formula & functional & remark & result \\
\hline
AlP$_{0.375}$As$_{0.625}$–AlP$_{0.125}$As$_{0.875}$ heterointerface, (110) orientation, at the in-plane lattice constant of GaAs & HSE06 + spin-orbit coupling & - & electron barrier from the first layer into the second 0.080 eV; hole barrier from the first layer into the second -0.079 eV; calculated first layer's gap 1.986 eV; calculated second layer's gap 1.987 eV \\
Cd$_{0.9375}$Zn$_{0.0625}$Se–Mg$_{0.5}$Zn$_{0.5}$Te heterointerface, (001) orientation, at the in-plane lattice constant of MgSe$_{0.6875}$Te$_{0.3125}$ & HSE06 + spin-orbit coupling & - & electron barrier from the first layer into the second 1.58 eV; hole barrier from the first layer into the second -0.563 eV; calculated first layer's gap 1.41 eV; calculated second layer's gap 2.42 eV \\
InAs–Ga$_{0.25}$Al$_{0.75}$Sb heterointerface, (001) orientation, at the in-plane lattice constant of AlAs$_{0.25}$Sb$_{0.75}$ & HSE06 + spin-orbit coupling & - & electron barrier from the first layer into the second 1.28 eV; hole barrier from the first layer into the second -0.352 eV; calculated first layer's gap 0.307 eV; calculated second layer's gap 1.24 eV \\
Ge–Ge$_{0.59375}$Si$_{0.40625}$ heterointerface, (110) orientation, at the in-plane lattice constant of Ge & HSE06 + spin-orbit coupling & - & electron barrier from the first layer into the second -0.080 eV; hole barrier from the first layer into the second 0.262 eV; calculated first layer's gap 0.716 eV; calculated second layer's gap 0.899 eV \\
Zn0.625Mg0.375Se0.6875Te0.3125/CdS on InP(110) & HSE06 + spin-orbit coupling & - & electron barrier from the first layer into the second -0.830 eV; hole barrier from the first layer into the second 0.749 eV; calculated first layer's gap 2.168 eV; calculated second layer's gap 2.087 eV \\
Al0.875Ga0.125As/In0.3125Ga0.6875As0.6875P0.3125 on GaAs(001) & HSE06 + spin-orbit coupling & - & electron barrier from the first layer into the second -0.264 eV; hole barrier from the first layer into the second -0.457 eV; calculated first layer's gap 1.96 eV; calculated second layer's gap 1.24 eV \\
CdTe–Hg$_{0.5}$Zn$_{0.0625}$Mg$_{0.4375}$Te heterointerface, (110) orientation, at the in-plane lattice constant of CdTe & HSE06 + spin-orbit coupling & - & electron barrier from the first layer into the second -0.235 eV; hole barrier from the first layer into the second 0.013 eV; calculated first layer's gap 1.266 eV; calculated second layer's gap 1.044 eV \\
GaP–GaAs heterointerface, (001) orientation, at the in-plane lattice constant of GaAs$_{0.625}$P$_{0.375}$ & HSE06 + spin-orbit coupling & - & electron barrier from the first layer into the second 0.000341 eV; hole barrier from the first layer into the second -0.447 eV; calculated first layer's gap 1.83 eV; calculated second layer's gap 1.39 eV \\
BaSnO$_3$–LaScO$_3$ heterointerface, (001) orientation, at the in-plane lattice constant of BaSnO$_3$ & a dielectric-dependent hybrid + spin-orbit coupling & this method failed a lab check: barrier for electrons & electron barrier from the first layer into the second 3.51 eV \\
In0.125Ga0.875As/Ge on GaAs(110) & HSE06 + spin-orbit coupling & this method failed a lab check: barrier for electrons & electron barrier from the first layer into the second 0.102 eV \\
GaP$_{0.375}$As$_{0.625}$–ZnSe$_{0.9375}$S$_{0.0625}$ heterointerface, (110) orientation, at the in-plane lattice constant of Ge & HSE06 + spin-orbit coupling & this method failed a lab check: barrier for electrons & electron barrier from the first layer into the second -0.080 eV \\
AlSb$_{0.125}$As$_{0.875}$–In$_{0.375}$Al$_{0.625}$P$_{0.9375}$Sb$_{0.0625}$ heterointerface, (110) orientation, at the in-plane lattice constant of GaAs & HSE06 + spin-orbit coupling & - & electron barrier from the first layer into the second 0.021 eV; hole barrier from the first layer into the second 0.289 eV; calculated first layer's gap 1.599 eV; calculated second layer's gap 1.909 eV \\